formula	space group	case	functional	remark	result
KNaPbCl6 (potassium sodium lead chloride)	P21, No. 4	-	r2SCAN+rVV10	-	average discharge voltage to a 1.5 V cutoff vs. Li metal 3.04 V; gravimetric Li capacity (1.5 V lower cut-off) 222 mAh/g; relative volume change upon reaction with lithium down to 1.5 V 10 %
CoVO4 (cobalt vanadium oxide)	Cmcm, No. 63	metal: Li, role: cathode, start: crystal	r2SCAN+U+rVV10	the crystal is unstable	average discharge voltage to a 1.5 V cutoff vs. Li metal 3.03 V